Simulation summary

r²SCAN predicts that MoRu3 (Pmm2) has an avg. Bader vol. (Mo) of 12.8 Å3 and an avg. Bader vol. (Ru) of 14.4 Å3. r²SCAN predicts that Sc3PdCu8 (P3m1) has an avg. Bader vol. (Sc) of 11.1 Å3, an avg. Bader vol. (Pd) of 19.4 Å3 and an avg. Bader vol. (Cu) of 14.6 Å3. r²SCAN predicts that KZnBr3·2H2O (P21/c) has an avg. Bader vol. (K) of 21.5 Å3, an avg. Bader vol. (Zn) of 13.3 Å3, an avg. Bader vol. (O) of 17.6 Å3, an avg. Bader vol. (H) of 2.4 Å3 and an avg. Bader vol. (Br) of 41.6 Å3. r²SCAN predicts that NbMoNi6 (Pmm2) has an avg. Bader vol. (Nb) of 12.2 Å3, an avg. Bader vol. (Mo) of 13.1 Å3 and an avg. Bader vol. (Ni) of 11.5 Å3.